When tetragonal CaC₂ (I4/mmm) is calculated with r2SCAN meta-GGA, the net magnetic moment is 0.00 μB/formula unit.